HSEsol+SOC predicts that Ba2NiAg3Si2 (P3m1) has a volume of the conventional unit cell of 185.7 Å³ and a number of atoms in the cell of 8. PET-OMAD-S+D3(BJ) (machine-learned potential) predicts that Hf2TiS3Se3 (P3m1) has a cell volume (9 atoms) of 182.0 Å³. PET-OMat-S (machine-learned potential) predicts that VNbTe$_{5}$ (No. 38) has a unit cell volume of 490.0 Å³, a number of formula units Z of 2 and a volume per atom of 35.00 Å³. r2SCAN+rVV10 predicts that TlInCl$_{2}$ (No. 225) has a conventional cell volume of 433.3 Å³ and a number of formula units Z of 4.